Computed values

Crystal & Space group & Case & Method & Remark & Result \\
\hline
iron vanadium oxide FeV5O12 & P1, triclinic & - & r2SCAN+U & - & elastic constant C45 -2.3 GPa; elastic constant C46 -3.3 GPa; elastic constant C56 0.6 GPa \\
orthorhombic perovskite O3OsSr & - & (100) surface, 2 O termination above Sr & r2SCAN & - & scalar surface stress ½ Tr f (positive if tensile) 2.5 N/m \\
FeNaO6Se2 & Pnma, orthorhombic & - & r2SCAN+U & - & ΔH_f -1.4 eV per atom \\
Ge3O12Sr3Y2 & Ia-3d, cubic & - & r2SCAN & - & F_vib including zero-point energy at 50 K 64 meV/atom; F_vib including zero-point energy at 100 K 63 meV/atom; F_vib including zero-point energy at 200 K 53 meV/atom; F_vib including zero-point energy at 298 K 36 meV/atom; F_vib including zero-point energy at 600 K -53 meV/atom; F_vib including zero-point energy at 1000 K -227 meV/atom \\
CeAg3As2 & P-3m1 & - & rMS-RPBEl & - & magnetic moment per atom 0.2 Bohr magnetons per atom \\
sodium bismuth hafnium oxide NaBiHf2O6 & R3, rhombohedral & uniaxially strained by +1% along [11-20] & HSE06+BSE & - & real part of the complex refractive index at 589 nm with excitonic effects 2.334 \\
B13C2Na & Imma, orthorhombic & - & r2SCAN & - & boron 2p occupation number per atom 2.3; carbon 2p occupation number per atom 3.5; occupied C 2p band centre relative to the VBM -4.43 eV \\
NOTi2 & P4/mmm, tetragonal & - & r2SCAN & - & ΔH_f -2.2 eV per atom \\
Ca2LaIrO6 & P21/c & - & r2SCAN & - & ΔH_f -2.5 eV per atom \\
AgAl3B4O12 & R32, rhombohedral & - & r2SCAN & - & site-projected magnetic moment of Ag 0.55 Bohr magnetons \\
La-Cu-Al compound La6Cu5Al & Cmmm, orthorhombic & - & r2SCAN & - & plasma energy ħω_p 3.55 eV; v_F,rms 3.99 ×10⁵ m/s; λ × ρ_0 16.9 ×10⁻¹⁶ Ω m²; smallest principal plasma frequency 3.48 eV; highest plasma frequency ω_p in any direction 3.67 eV; product of resistivity and electron mean free path along the most favourable axis 16.2 ×10⁻¹⁶ Ω m² \\
Zr3Co2Si4 & C2/m & - & r2SCAN & - & elastic constant C11 263 GPa; elastic constant C12 127 GPa; elastic constant C13 84.4 GPa; elastic constant C22 295 GPa; elastic constant C23 82.7 GPa; elastic constant C33 327 GPa \\
YIrGe2 & Immm & - & r2SCAN & - & rms displacement u_rms of Ge along [100] at T = 298 K 0.090 Å; root-mean-square displacement of germanium atoms along b at 298 K 0.069 Å; r.m.s. amplitude of thermal vibration of Ge along the c-axis at T = 298 K 0.077 Å \\
Pd-Pt-Sn compound Pd2PtSn4 & C2/m, monoclinic & - & r2SCAN & - & R at λ = 450 nm 57 %; R at λ = 550 nm 61 %; R at λ = 633 nm 63 %; R at λ = 650 nm 64 % \\
Sb3ScTe6 & R-3m, rhombohedral & - & r2SCAN & - & r2SCAN band gap without spin-orbit coupling 0.71 eV \\
barium calcium magnesium antimonide BaCaMgSb2 & Cmc21, orthorhombic & - & r2SCAN with spin–orbit coupling & The undoped crystal's own electrons and holes change the coefficient by 10 μV/K or more up to 10¹⁸ per cm³ at 600 K and up to 10¹⁹ at 900 K, and the second set's often at heavier doping and lower temperature too. Those values hang on the gap, and on giving electrons and holes the same relaxation time. r2SCAN usually makes a gap too narrow. HSE06 gives these bands a gap of 0.63 eV & undoped a-axis Seebeck coefficient at 300 K -650 uV/K; undoped a-axis Seebeck coefficient at 600 K -395 uV/K; undoped a-axis Seebeck coefficient at 900 K -306 uV/K; undoped b-axis Seebeck coefficient at 300 K 141 uV/K; undoped b-axis Seebeck coefficient at 600 K 36 uV/K \\